SevenNet-0 (machine-learned potential) gives IrNi6Au in P4/mmm a unit cell volume (Z = 1) of 97.84 Å³.